Computed values

formula	theory	real part of the refractive index	birefringence Δn	expt.
X2-scandium oxyorthosilicate	r2SCAN, of the electrons alone, at long wavelengths	1.903	0.030	refractive index = 1.82 (monoclinic C2/c, single crystal, least principal value)